Computed values

r²SCAN+rVV10 with HSE06 band edges run on magnesium(0001) contact to 1L-MoSSe (Se side down) (remark: this method failed a lab check: a barrier's change between two contacts, against spectra) finished: n-type barrier height = 0.56 eV, p-type barrier height = 1.387 eV
r²SCAN+rVV10 with HSE06 band edges run on titanium silicon carbide (0001) (P6_3/mmc) on top of praseodymium oxytelluride (103) (I4/mmm) (remark: this method failed a lab check: a barrier's change between two metals on one substrate; 4f levels left out) finished: n-type barrier height = 0.18 eV, p-type barrier height = 2.06 eV
r²SCAN with hybrid band edges run on amorphous B0.9Be0.1O1.45 on GaN (remark: a learned potential made the glass; this method failed a lab check: barrier for electrons) finished: electron injection barrier = 4.656 eV
DFT-r2SCAN run on Ge(001)/NiGe(212) heterointerface with B atoms occupying Ge sites, incorporated dose: 1.55x10^14 at/cm2 (remark: the Fermi level reaches a band edge; an idealized interface; this method failed its lab check) finished: electron barrier height = 0.40 eV, p-type Schottky barrier height = -0.04 eV
r²SCAN+rVV10 with HSE06 band edges run on R-3m Bi3Se4(0001) on Pnma MoO3(100) (remark: this method failed a lab check: a barrier's change between two metals on one substrate) finished: n-type barrier height = 0.286 eV, p-type barrier height = 2.92 eV
r²SCAN with hybrid band edges run on amorphous P0.8Y0.2O2.3 on 3C-SiC (remark: a learned potential made the glass; this method failed its lab check) finished: electron injection barrier = 3.968 eV, hole injection barrier = 3.085 eV
r²SCAN+rVV10 with HSE06 band edges run on aluminum(110) contact to 1L-arsenene (remark: this method failed a lab check: a barrier's change between two contacts, against spectra) finished: n-type barrier height = 0.623 eV, p-type barrier height = 1.482 eV
r²SCAN+rVV10 with HSE06 band edges run on P6/mmm LaZn5(0001) on R-3 La4Ti3O12(0001) (remark: this method failed a lab check: a barrier's change between two metals on one substrate) finished: n-type barrier height = 0.41 eV, p-type barrier height = 4.08 eV
r²SCAN+rVV10 with HSE06 band edges run on manganese aluminum (001) (P4/mmm) on top of cobalt aluminate (100) (Fd-3m) (remark: this method failed a lab check: a barrier's change between two metals on one substrate) finished: n-type barrier height = 2.29 eV, p-type barrier height = 2.80 eV
r²SCAN+rVV10 with HSE06 band edges run on Co2FeAl(110) (Fm-3m) on top of bismuth ferrite (11-20) (R3c) (remark: this method failed a lab check: a barrier's change between two metals on one substrate) finished: n-type barrier height = 1.15 eV, p-type barrier height = 2.23 eV
r²SCAN+rVV10 with HSE06 band edges run on Y3Ge4(001) (Cmcm) on top of calcium titanate (001) (Pnma) (remark: this method failed a lab check: a barrier's change between two metals on one substrate) finished: n-type barrier height = 0.188 eV, p-type barrier height = 3.74 eV
r²SCAN+rVV10 with HSE06 band edges run on osmium(0001) (P6_3/mmc) on top of alumina(0001) (R-3c) (remark: this method failed a lab check: a barrier's change between two metals on one substrate) finished: n-type barrier height = 3.57 eV, p-type barrier height = 4.63 eV
r²SCAN+rVV10 with HSE06 band edges run on CoPt(101) (P4/mmm) on top of magnesium silicide (111) (Fm-3m) (remark: this method failed a lab check: a barrier's change between two metals on one substrate) finished: n-type barrier height = 0.11 eV, p-type barrier height = 0.43 eV
r²SCAN+rVV10 with HSE06 band edges run on Fd-3m LaRh2(100) on C2/m As2Te3(001) (remark: this method failed a lab check: a barrier's change between two metals on one substrate) finished: n-type barrier height = 0.288 eV, p-type barrier height = 0.377 eV
r²SCAN+rVV10 with HSE06 band edges run on lithium metasilicate (100)–tin(100) interface finished: n-type barrier height = 3.77 eV
r²SCAN+rVV10 with HSE06 band edges run on lead(110) (Fm-3m) on top of lead(II) oxide (100) (Pbcm) (remark: this method failed a lab check: a barrier's change between two metals on one substrate) finished: n-type barrier height = 1.03 eV, p-type barrier height = 1.87 eV; vs observed: Pb on PbO: Schottky barrier for electrons 0.95 eV (300 K, n-type, highest reported value)
r²SCAN with HSE06 band edges run on film of niobium monoxide on zinc oxide (0001) (remark: this method failed its lab check) finished: n-type barrier height = -0.17 eV, p-type barrier height = 2.67 eV
r²SCAN with HSE06 band edges run on Ti2AlC on ZnS(110) (remark: this method failed a lab check: a barrier's change between two contacts on one III–V crystal; this method failed a lab check: a barrier's change between two nitrides or other such compounds on Si or Ge) finished: n-type barrier height = 1.23 eV, p-type barrier height = 2.13 eV
r²SCAN+rVV10 with HSE06 band edges run on yttrium dodecaboride (110) (Fm-3m) on top of silicon carbide (110) (F-43m) (remark: this method failed a lab check: a barrier's change between two metals on one substrate) finished: n-type barrier height = 0.24 eV, p-type barrier height = 1.98 eV
r²SCAN with HSE06 band edges run on film of dicobalt silicide on aluminum nitride (000-1) (remark: this method failed its lab check) finished: n-type barrier height = 3.25 eV, p-type barrier height = 2.36 eV
r²SCAN+rVV10 with HSE06 band edges run on pentamolybdenum trisilicide (110) (I4/mcm) on top of AlInP2(112) (P-4m2) [zincblende (110)] (remark: this method failed a lab check: a barrier's change between two metals on one substrate) finished: n-type barrier height = 1.18 eV, p-type barrier height = 1.01 eV
r²SCAN with HSE06 band edges run on IrGe on Si(001) finished: n-type barrier height = 0.815 eV, p-type barrier height = 0.304 eV
r²SCAN with HSE06 band edges run on film of niobium carbide on InGaP2(110) (remark: this method failed a lab check: a barrier's change between two contacts on one III–V crystal; this method failed a lab check: a barrier's change between two nitrides or other such compounds on Si or Ge) finished: n-type barrier height = 0.64 eV, p-type barrier height = 1.10 eV
r²SCAN+rVV10 with HSE06 band edges run on Nb2Se3(10-1) (P2_1/m) on top of titanium nickel tin (110) (F-43m) (remark: this method failed a lab check: a barrier's change between two metals on one substrate) finished: n-type barrier height = -0.05 eV, p-type barrier height = 0.65 eV
r²SCAN+rVV10 with HSE06 band edges run on magnesium(0001) (P6_3/mmc) on top of copper scandium oxide (11-20) (P6_3/mmc), fit 3 (remark: this method failed a lab check: a barrier's change between two metals on one substrate) finished: n-type barrier height = 1.15 eV, p-type barrier height = 2.50 eV
r²SCAN with HSE06 band edges run on film of ruthenium aluminide on aluminum nitride (000-1) (remark: this method failed its lab check) finished: n-type barrier height = 2.76 eV, p-type barrier height = 2.85 eV
r²SCAN+rVV10 with HSE06 band edges run on SrNb4O6(001) (P4/mmm) on top of BaAgP(10-10) (P6_3/mmc) (remark: this method failed a lab check: a barrier's change between two metals on one substrate) finished: n-type barrier height = 0.101 eV, p-type barrier height = 0.634 eV
r²SCAN with HSE06 band edges run on film of TaPd3 on germanium(111) (remark: this method failed its lab check) finished: n-type barrier height = 0.65 eV, p-type barrier height = 0.01 eV
r²SCAN with HSE06 band edges run on film of zirconium disilicide on 6H-SiC(000-1) (remark: this method failed its lab check) finished: n-type barrier height = 1.73 eV, p-type barrier height = 1.18 eV
r²SCAN+rVV10 with HSE06 band edges run on monolayer SnS2 on Y(10-10) (remark: the sheet didn't stay whole; this method failed a lab check: a barrier's change between two contacts, against spectra) finished: n-type barrier height = 0.118 eV, p-type barrier height = 2.346 eV
r²SCAN+rVV10 with HSE06 band edges run on hafnium(10-10) (P6_3/mmc) on top of Ag2BaSnS4(001) (I222), fit 2 (remark: this method failed a lab check: a barrier's change between two metals on one substrate) finished: n-type barrier height = 0.682 eV, p-type barrier height = 0.639 eV
r²SCAN+rVV10 with HSE06 band edges run on Pm-3m LaPb3(100) on R-3c Al2O3(01-12) (remark: this method failed a lab check: a barrier's change between two metals on one substrate) finished: n-type barrier height = 3.13 eV, p-type barrier height = 5.07 eV